Simulation summary

Crystal & Symmetry & Method & Result \\
\hline
Nb-V compound NbV$_5$ & No. 65 & PBEsol & unit-cell volume (12 atoms) 165.1 Å³ \\
Sr3AlO & Pm-3m & r²SCAN+rVV10 & cell volume (Z = 1) 136.5 Å³ \\
In$_3$SbS$_4$ & No. 11 & r²SCAN+rVV10 & cell volume 408.3 Å³; number of formula units Z 2 \\
HfZrO$_4$ (hafnium zirconium oxide) & No. 14 & r2SCAN & cell volume V 280.1 Å³; number of atoms in the cell 24; volume per atom 11.67 Å³ \\
NaLi$_2$AgI$_4$ (sodium lithium silver iodide) & No. 121 & r2SCAN & unit cell volume 579.7 Å³; number of atoms in the cell 16 \\
GaZr4P2Te4 & P2/m & r2SCAN & cell volume (22 atoms) 564.5 Å³ \\
Ag$_2$BiGaS$_4$ (silver bismuth gallium sulfide) & No. 82 & PBEsol & volume of the unit cell (Z = 2) 382.7 Å³ \\
CdRbAs$_3$O$_6$ & No. 40 & r2SCAN & volume of the conventional unit cell 800.4 Å³; number of formula units Z 4; volume per atom 18.19 Å³ \\
Ge$_2$Si$_9$C & No. 156 & PET-MAD-S 1.6 (machine-learned potential) & cell volume (12 atoms) 228.3 Å³ \\
Zr-Pd-Mg compound ZrPd$_2$Mg & No. 225 & PET-OMat-S (machine-learned potential) & volume of the unit cell (Z = 4) 282.1 Å³; volume per atom 17.63 Å³ \\
Na2ThTeO6 & P21 & r2SCAN & cell volume (Z = 2) 268.2 Å³ \\
Al2O3 & P63/mmc & HSE06 & cell volume V (Z = 2) 89.96 Å³ \\
defect stannite In$_2$ZnSe$_4$ & No. 121 & r²SCAN+rVV10 & cell volume V 376.7 Å³; number of atoms in the cell 14 \\
Sc4FeAg3 & P4/mmm & r2SCAN & cell volume (8 atoms) 152.6 Å³ \\
rocksalt HfN & No. 225 & RPBE & volume of the conventional unit cell (Z = 4) 95.12 Å³ \\
m-ZrLi$_2$O$_3$ & - & PBE & cell volume V 248.9 Å³; number of formula units Z 4; volume per atom 10.37 Å³ \\
Ti-Co-Pd compound Ti$_4$CoPd & No. 123 & PBEsol & cell volume 87.98 Å³; number of formula units Z 1; volume per atom 14.66 Å³ \\
V-W compound V$_2$W & No. 164 & PET-MAD-S 1.6 (machine-learned potential) & unit cell volume (Z = 1) 43.19 Å³ \\
Ca$_3$PaNp$_2$N$_6$ (calcium protactinium neptunium nitride) & No. 12 & r2SCAN & cell volume V 371.3 Å³; number of formula units Z 2 \\
Nb$_4$CN$_3$ & No. 35 & r2SCAN & volume of the unit cell (16 atoms) 176.0 Å³ \\
ZnP2 & P-3m1 & rVV10 & conventional cell volume (Z = 1) 50.76 Å³; volume per atom 16.92 Å³ \\
Gd$_4$Hf$_3$O$_{12}$ (gadolinium hafnium oxide) & No. 2 & r2SCAN & volume of the conventional unit cell 257.6 Å³; number of formula units Z 1 \\
CaZrSb (calcium zirconium antimonide) & No. 129 & r²SCAN+rVV10 & conventional cell volume (6 atoms) 158.8 Å³ \\
NiSc$_3$O$_6$ (nickel scandium oxide) & No. 146 & r²SCAN+U & unit cell volume (hexagonal axes) 664.8 Å³; number of atoms in the cell 60 \\
Ag6AsPS6 & R3 & PBEsol & unit cell volume (hexagonal axes, Z = 3) 852.8 Å³; volume per atom 20.30 Å³ \\
MgYO4 & Cm & r2SCAN & conventional cell volume 141.4 Å³; number of formula units Z 2 \\
alpha-NaS & P-62m & AM05 & volume of the conventional unit cell 275.5 Å³; number of atoms in the cell 12 \\
W-Ag compound W$_5$Ag & No. 65 & HISS & cell volume (12 atoms) 192.1 Å³; volume per atom 16.01 Å³ \\
Al$_4$GaAs$_4$Sb & No. 5 & PET-OMAD-S (machine-learned potential) & unit cell volume 479.6 Å³; number of formula units Z 2 \\
Ba$_2$C$_3$ (barium carbide) & No. 58 & r2SCAN & unit cell volume 234.0 Å³; number of formula units Z 2; volume per atom 23.40 Å³ \\
WPtSi (tungsten platinum silicide) & No. 38 & PBE & volume of the conventional unit cell 360.2 Å³; number of atoms in the cell 24 \\
Ti-Mn-Co compound TiMn$_3$Co$_4$ & No. 229 & PET-OMat-S (machine-learned potential) & conventional cell volume (Z = 2) 192.5 Å³; volume per atom 12.03 Å³ \\